DFT results

| compound | space group | theory | result |
|---|---|---|---|
| SnSeTe | I212121 | DFT-HSE06 | volume of the unit cell 448.4 Å³; number of formula units Z 4; volume per atom 37.37 Å³ |
| SnGeO4 | #30 | PET-MAD-S 1.6+D3(BJ) (machine-learned potential) | volume of the unit cell 125.1 Å³; number of formula units Z 2 |
| YSn3As4 | Pm-3m | PET-OMAD-S (machine-learned potential) | volume of the unit cell (Z = 1) 189.8 Å³ |
| CsN2 | I4/mmm | PET-MAD-S 1.6 (machine-learned potential) | volume of the unit cell 154.3 Å³; number of atoms in the cell 6 |
| rock-salt GeSe | Fm-3m | DFT-r2SCAN | volume of the unit cell (8 atoms) 177.4 Å³ |
| Y8CuAl2 | #12 | DFT-r2SCAN | volume of the unit cell (Z = 2) 605.7 Å³ |
| Ga5PAs2Sb2 | #160 | DFT-PBE | volume of the unit cell (hexagonal axes, 30 atoms) 766.6 Å³ |
| UAuSb2 | P4/nmm | DFT-r2SCAN | volume of the unit cell (Z = 2) 197.8 Å³ |
| ordered Cd0.375Zn0.625 | #25 | DFT-PBEsol | volume of the unit cell 133.5 Å³; number of atoms in the cell 8 |
| Zn4GeSi3P8 | #81 | DFT (LDA) | volume of the unit cell (16 atoms) 297.6 Å³ |
| Hg4S3Te | #38 | Stillinger-Weber (force field) | volume of the unit cell 431.9 Å³; number of formula units Z 2 |
| Ba2ScO4 | #139 | vdW-DF2 | volume of the unit cell 247.3 Å³; number of atoms in the cell 14 |
| TaIrGe | #215 | DFT-PBEsol | volume of the unit cell 221.9 Å³; number of atoms in the cell 12 |
| Cd3Hg5Se4Te4 | #160 | Stillinger-Weber (force field) | volume of the unit cell (hexagonal axes, 48 atoms) 1479 Å³ |
| MgMoN2 | #194 | DFT (LDA) | volume of the unit cell (8 atoms) 74.85 Å³ |
| KNbOCl4 | #5 | r2SCAN+rVV10 | volume of the unit cell (14 atoms) 330.8 Å³; volume per atom 23.63 Å³ |
| Ag3Al | #187 | GAM | volume of the unit cell (4 atoms) 71.53 Å³ |
| Co2B2O3Se3 | #1 | r2SCAN+rVV10 | volume of the unit cell (Z = 8) 1183 Å³ |
| Sc2Fe3Si3 | #12 | DFT-r2SCAN | volume of the unit cell 469.4 Å³; number of atoms in the cell 32; volume per atom 14.67 Å³ |
| Cu3Al3SiSe8 | #81 | r2SCAN+SOC | volume of the unit cell 334.8 Å³; number of formula units Z 1 |
| AlBN2 | #156 | PET-OMat-S (machine-learned potential) | volume of the unit cell (Z = 1) 33.43 Å³; volume per atom 8.357 Å³ |
| HgBe7S5Se3 | #156 | r2SCAN+SOC | volume of the unit cell (16 atoms) 266.4 Å³; volume per atom 16.65 Å³ |
| AlGaPN | #119 | optB88-vdW | volume of the unit cell (16 atoms) 213.2 Å³ |
| MgSnO2 | P21/m | DFT-PBE | volume of the unit cell 135.9 Å³; number of atoms in the cell 8; volume per atom 16.99 Å³ |
| TiVMnFe | #99 | DFT-PBEsol | volume of the unit cell 48.02 Å³; number of atoms in the cell 4; volume per atom 12.01 Å³ |
| Mg8In3 | #12 | DFT-PBEsol | volume of the unit cell (Z = 2) 489.3 Å³ |
| AlBNP | #156 | r2SCAN+D3(BJ)-ATM | volume of the unit cell (4 atoms) 45.54 Å³; volume per atom 11.38 Å³ |
| Hg3SeTe2 | #164 | AM05 | volume of the unit cell 150.9 Å³; number of atoms in the cell 6 |
| Ga2NP | #187 | optB86b-vdW | volume of the unit cell 68.78 Å³; number of atoms in the cell 4; volume per atom 17.19 Å³ |
| LaSnPb2 | P4/mmm | MACE-MPA-0 (machine-learned potential) | volume of the unit cell (4 atoms) 118.4 Å³ |
| YSn | Pnma | DFT-r2SCAN | volume of the unit cell (Z = 8) 487.7 Å³ |
| sodium iron arsenide | #129 | PET-OMat-S (machine-learned potential) | volume of the unit cell (6 atoms) 108.5 Å³; volume per atom 18.08 Å³ |